{"compound": "lithium aluminum selenide (LiAlSe2)", "space_group": "I-42d", "method": "hybrid DFT (HSE06)", "conventional cell volume [Å³]": 371.0, "number of formula units Z": 4}
{"compound": "N1 Sb1 Yb3", "space_group": "Pm-3m", "method": "DFT-PBE", "conventional cell volume [Å³]": 110.2, "number of atoms in the cell": 5}
{"compound": "body-centered tetragonal indium", "method": "DFT (r2SCAN)", "conventional cell volume [Å³]": 52.63, "number of atoms in the cell": 2}
{"compound": "Al1 Ga2 N4 Y1", "space_group": "Cmm2", "method": "BLYP", "conventional cell volume [Å³]": 432.4, "number of atoms in the cell": 32, "volume per atom [Å³]": 13.51}
{"compound": "Co1 Cu1 Ni1 Pt1", "space_group": "Pmmm", "method": "PET-OMat-S (machine-learned potential)", "conventional cell volume (4 atoms) [Å³]": 49.69}
{"compound": "gallium(III) telluride (Ga2Te3)", "space_group": "Fmm2", "method": "r2SCAN+D3(BJ)", "conventional cell volume [Å³]": 568.3, "number of formula units Z": 4}
{"compound": "VSnS3Se", "space_group": "P3m1", "method": "DFT (LDA)", "conventional cell volume (Z = 1) [Å³]": 117.7}
{"compound": "alpha-germanium telluride", "method": "r2SCAN+rVV10", "conventional cell volume (hexagonal axes, 6 atoms) [Å³]": 162.8, "volume per atom [Å³]": 27.13}
{"compound": "Ni6 Zn2 Zr3", "space_group": "Im-3m", "method": "DFT (r2SCAN)", "conventional cell volume (Z = 4) [Å³]": 618.2}
{"compound": "SrY2Ge4O12", "space_group": "P4/nbm", "method": "DFT (r2SCAN)", "conventional cell volume [Å³]": 529.7, "number of formula units Z": 2}
{"compound": "Ti3Pd13", "space_group": "P-6m2", "method": "MACE-MPA-0 (machine-learned potential)", "conventional cell volume [Å³]": 244.0, "number of formula units Z": 1}
{"compound": "AgCuAl2Se4", "space_group": "I-42m", "method": "DFT (r2SCAN)", "conventional cell volume [Å³]": 368.5, "number of formula units Z": 2}